Within r2SCAN meta-GGA, hexagonal close-packed lead is found to have a conventional cell volume (2 atoms) of 61.88 Å³ and a volume per atom of 30.94 Å³. iron vanadium oxide (Fe2V2O7) in C2/m was studied in DFT (PBE), where its conventional cell volume (22 atoms) equals 268.6 Å³. Within HSE06 hybrid DFT, the K-In compound KIn6 in Pm-3m is found to have a conventional cell volume (Z = 1) of 327.9 Å³. rubidium magnesium thallium fluoride (RbMgTlF4) in I4mm was studied in DFT-LDA, where its conventional cell volume (14 atoms) equals 210.9 Å³ and its volume per atom equals 15.07 Å³. manganese thorium nitride (MnTh2N3) in Immm was studied in DFT (PBEsol), where its conventional cell volume (Z = 2) equals 166.9 Å³. Al2PAs in R3m was studied in DFT-LDA, where its conventional cell volume (hexagonal axes) equals 254.4 Å³ and its number of formula units Z equals 3. Within HSE06 hybrid DFT, copper gold scandium oxide (Cu4AuSc5O10) in R-3m is found to have a conventional cell volume (hexagonal axes) of 779.4 Å³ and a number of formula units Z of 3. Within r2SCAN+rVV10, In4SeS3 in R3m is found to have a conventional cell volume (hexagonal axes) of 650.4 Å³ and a number of formula units Z of 3. Within SevenNet-l3i5 (machine-learned potential), Ga7N2As5 in R3m is found to have a conventional cell volume (hexagonal axes, 42 atoms) of 841.2 Å³ and a volume per atom of 20.03 Å³. zirconium platinum silicide (ZrPt6Si6) in P6/mmm was studied in MACE-MPA-0 (machine-learned potential), where its conventional cell volume equals 202.5 Å³ and its number of formula units Z equals 1. Within r2SCAN+rVV10, rubidium lithium neptunium sulfide (Rb4LiNp3S8) in R-3m is found to have a conventional cell volume (hexagonal axes, Z = 3) of 1310 Å³. Within r2SCAN+rVV10, C2H2KN9 in P2_1/c is found to have a conventional cell volume of 644.6 Å³ and a number of atoms in the cell of 56. AlOCl in Pca21 was studied in r2SCAN+D3(BJ), where its conventional cell volume (12 atoms) equals 221.3 Å³. Within EAM (force field), Ni2Cu in I4/mmm is found to have a conventional cell volume of 83.12 Å³ and a number of formula units Z of 2. Within PET-OMat-S (machine-learned potential), WNbCo6 in P4/mmm is found to have a conventional cell volume (Z = 1) of 94.70 Å³. Within PET-OMat-S (machine-learned potential), the Co-Al compound Co2Al3 in R-3m is found to have a conventional cell volume (hexagonal axes, Z = 3) of 196.7 Å³. KHoP4O12 in C2/c was studied in r2SCAN meta-GGA, where its conventional cell volume (72 atoms) equals 930.2 Å³. Within r2SCAN meta-GGA, Mg4Zn2In in R-3m is found to have a conventional cell volume (hexagonal axes) of 434.7 Å³ and a number of formula units Z of 3. orthorhombic lanthanum dititanate in Cmc2_1 was studied in r2SCAN meta-GGA, where its conventional cell volume (44 atoms) equals 558.4 Å³ and its volume per atom equals 12.69 Å³. Within PBEsol+D3(BJ), Ca3BPO3 in P6_3/mmc is found to have a conventional cell volume (Z = 2) of 250.0 Å³. barium niobium zirconium oxide (Ba2NbZrO6) in P4/mmm was studied in SevenNet-0 (machine-learned potential), where its conventional cell volume equals 149.2 Å³, its number of formula units Z equals 1 and its volume per atom equals 14.92 Å³. rhombohedral aluminum carbide in R-3m was studied in PET-MAD-S 1.6 (machine-learned potential), where its conventional cell volume (hexagonal axes) equals 242.1 Å³, its number of formula units Z equals 3 and its volume per atom equals 11.53 Å³. V11Pt5 in P-4m2 was studied in DFT (PBE), where its conventional cell volume (16 atoms) equals 225.0 Å³ and its volume per atom equals 14.06 Å³. niobium tungsten titanium oxide (NbWTi2O8) in Cm was studied in PET-MAD-S 1.6 (machine-learned potential), where its conventional cell volume (Z = 2) equals 298.4 Å³. Mg2SiO4 in Pbam was studied in rigid-ion Morse (force field), where its conventional cell volume (Z = 2) equals 131.1 Å³. Within revTPSS, TaNi3 in P21/m is found to have a conventional cell volume of 189.6 Å³ and a number of atoms in the cell of 16. Within HSE06 hybrid DFT, potassium sodium gold oxide (K2NaAuO) in P4/mmm is found to have a conventional cell volume of 130.6 Å³ and a number of formula units Z of 1. Within DFT (PBEsol), CuPt7 in Fm-3m is found to have a conventional cell volume (32 atoms) of 467.3 Å³. Within DFT (PBEsol), molybdenum titanium vanadium oxide (MoTiV2O8) in Cm is found to have a conventional cell volume of 281.7 Å³ and a number of formula units Z of 2. Within DFT (PBEsol), strontium mercury oxide (Sr2HgO3) in R-3m is found to have a conventional cell volume (hexagonal axes, Z = 3) of 337.6 Å³ and a volume per atom of 18.76 Å³. the Ta-Co-Au compound Ta2CoAu in P4/nmm was studied in r2SCAN meta-GGA, where its conventional cell volume (Z = 2) equals 128.7 Å³ and its volume per atom equals 16.09 Å³. Within r2SCAN meta-GGA, B3 magnesium sulfide is found to have a conventional cell volume of 181.4 Å³, a number of formula units Z of 4 and a volume per atom of 22.68 Å³.